Computed values

At the HSE06 level, La interstitial migration in fluorite-type calcium difluoride (q=+3) shows a migration energy (Em) for three-dimensional transport of 3.10 eV.

At the r2SCAN+U level, rhombohedral CaBi2MnO6 (R3) shows an E(VB) − E(VB−1) in the spin channel of the valence-band maximum of 0.01 eV.

According to r2SCAN, interfacial H interstitial, NiSi(101) on Si(111) (0.97×10¹⁴ atoms/cm²) (remark: an idealized interface; this method failed its lab check) has a segregation energy relative to bulk silicon of -1.77 eV, an E(solute at interface) − E(solute in bulk NiSi) of -1.06 eV and a ΔSBH for electrons (doped − undoped) of 0.11 eV.

At the r2SCAN level, tetragonal Pu3O4Te (P4/mmm) shows a density of states at the Fermi level with spin-orbit coupling of 0.59 per eV per atom.

According to HSE06, the complex formed by Al at the Ga position and Zn at the Ga position (AlGa–ZnGa) in monoclinic gallium sesquioxide has a complex binding energy for Fermi level at the host's own trapped hole's level (positive means attraction) of 0.03 eV, a complex binding energy for Fermi level in the middle of the gap (positive means attraction) of 0.03 eV, a complex binding energy for Fermi level at the conduction band minimum (positive means attraction) of 0.03 eV and a complex binding energy for neutral pair from neutral constituents (positive means attraction) of 0.01 eV.

According to r2SCAN+rVV10, monoclinic C6H14CuO8 (P2_1/c) has a site-resolved magnetic moment (Cu) of 0.73 μ_B.

According to HSE06+BSE, triclinic C8H12N4 (P-1) has an electron–hole binding energy of the lowest direct excitonic state of 3.928 eV.

At the r2SCAN level, Y3PdPt2In3 (P-62m) shows a small-sphere absorption in water over the 400–700 nm range of 16 μm²/μm³ and a small-sphere absorption in water over the 700–1350 nm range of 6.7 μm²/μm³.

At the r2SCAN+rVV10 level, trigonal LaPtBiO6 (P312) shows a volume of 14 Å3/atom.

At the r2SCAN+rVV10 with HSE06 band edges level, an As-on-In antisite defect (AsIn) in tetragonal InAsS4 (I-4) shows an emission FWHM at 300 K for electron capture in charge state +1 of 0.46 eV.

At the r2SCAN with hybrid band edges level, amorphous La0.6Sc0.4O1.5 on AlGaAs2 (remark: a learned potential made the glass; this method failed its lab check) shows a conduction band step from AlGaAs2 to La0.6Sc0.4O1.5 of 1.261 eV and a valence band step from La0.6Sc0.4O1.5 to AlGaAs2 of 2.376 eV.

At the r2SCAN+rVV10 level, monoclinic K2Ac2US6 (C2/m) shows a density of states effective mass for electrons of 6.4 m₀, a 300 K effective density of conduction-band states NC of 4.1e+20 cm⁻³, an energy distance to the next-lowest conduction band with the same spin orientation of 0.05 eV, an energy separation to the opposite-spin conduction band minimum of 0.71 eV, a hole effective mass of 9.0 m₀ and a density-of-states mass md* for holes of 7.7 m₀.

At the r2SCAN+rVV10 level, triclinic C9H10Br3NO (P-1) shows a compression modulus of 14 GPa.

According to r2SCAN, orthorhombic Pb3ZrTi2O9 (Pmm2) has a me* of 1.40 m₀.

At the r2SCAN level, tetragonal TaMoIr2 (I4/mmm) shows an average Bader charge of Ta of 1.43 e, an average Bader charge of Mo of 0.70 e and an average Bader charge of Ir of -1.06 e.

At the r2SCAN+U level, orthorhombic Rb2LiTiF6 (Immm) shows a site-resolved magnetic moment (Ti) of 0.72 μ_B.

At the r2SCAN+rVV10 level, C8H20Br4N2Pb (P21/c) shows a theoretical energy band gap of 2.9 eV.

At the HSE06 level, monoclinic SmPtF7 (P2_1/c) (remark: 4f levels left out) shows a theoretical energy band gap of 4.7 eV.

According to r2SCAN+U, rhombohedral Rb2MnU3O11 (R-3c) has an E above hull of 0.0 meV atom⁻¹ and a density of 7.24 g/cm³.

According to r2SCAN, tetragonal BaCoZnGa2 (P4/mmm) has a resistivity × MFP, worst axis of 40.2 ×10⁻¹⁶ Ω m² and a degree of spin polarization of the current of 40 %.

At the r2SCAN level, tetragonal La2Rh5Cu2Sb (P4/mbm) shows a L* value of 77, a redness (a*) of -2, a CIELAB b* of 3 and a chroma (C*ab) of 4.

At the r2SCAN level, ZrV2Ga4 (I4/mmm) shows a single-crystal elastic constant C11 of 244 GPa, a single-crystal elastic constant C12 of 106 GPa, a single-crystal elastic constant C13 of 51.5 GPa, a single-crystal elastic constant C33 of 230 GPa, a single-crystal elastic constant C44 of 88.0 GPa and a single-crystal elastic constant C66 of 142 GPa.

At the isotropic Eliashberg theory in r2SCAN level, BaAgGe (P63/mmc) (spin-orbit: if heavy) shows an isotropic Eliashberg Tc (r2SCAN, SOC-corrected where applicable) of 0.8 K.

According to r2SCAN+rVV10, AcHI2 (R3m) has a density of states effective mass for electrons of 0.76 m₀, a 300 K effective density of conduction-band states NC of 1.7e+19 cm⁻³, a splitting between the lowest and second-lowest conduction bands of 0.42 eV, a hole effective mass of 2.0 m₀, a density-of-states mass md* for holes of 3.8 m₀ and a valence-band effective DOS at 300 K of 1.9e+20 cm⁻³.

At the r2SCAN level, orthorhombic Na2LiMgH5 (Cmc2_1) shows an E above hull of 58 meV atom⁻¹, a cohesive energy Ec of 2.18 eV/atom and a density of 1.30 g/cm³.

At the r2SCAN with hybrid band edges level, an a-Sc2Zr2O7/4H-SiC stack (remark: a learned potential made the glass; this method failed a lab check: barrier for electrons) shows a conduction band step from 4H-SiC to Sc2Zr2O7 of 0.575 eV.

At the HSE06 level, K4AgCl6 (P4/mnc) shows a theoretical minimum direct energy gap of 1.34 eV.

According to BEEF-vdW, tetragonal Hf2IrGe2 (P4/mbm) has a formation enthalpy of -0.7 eV/atom.

At the r2SCAN level, monoclinic Pb2NpTeO8 (P2_1/c) shows a magnitude of the spin contribution to the neptunium magnetic moment in the presence of SOC of 0.78 μ_B and a total spin moment M_spin with spin–orbit coupling (SOC) of 0.93 μB per formula unit.

According to r2SCAN+rVV10, orthorhombic ordered Mg0.4Cd0.2Zn0.4Se (Imm2) (for T = 300 K) has a lattice thermal conductivity κL of an individual 100 nm crystallite along the a axis of 4.7 W/(m K), a phonon thermal conductivity in the b direction inside one 100 nm grain of 2.2 W/(m K) and a κL ∥ c (within one 100 nm grain) of 3.1 W/(m K).

At the r2SCAN+U level, tavorite-type iron(III) sulfate fluoride (C2/c) shows a compression modulus of 64 GPa.

At the PET-OMat-S (machine-learned potential) level, tetragonal W8CoNi (P4/n) (2/2 superlattice) shows a Voigt–Reuss–Hill shear modulus of 83.08 GPa, an aggregate Young's modulus Y (VRH) of 225.2 GPa, a Poisson's ratio from the Hill-averaged bulk and shear moduli of 0.355, a polycrystalline longitudinal sound velocity of 4.628 km/s, a transverse acoustic velocity vT in polycrystalline form of 2.192 km/s and a θD^el of 296.1 K.